Calculations on Au3AgRb2I8 (C2/c) with r2SCAN+rVV10 yield an electron band mass of 0.81 mₑ. Calculations on MgGeF6 (P-31c) with AM05 yield an electron band mass of 0.62 mₑ.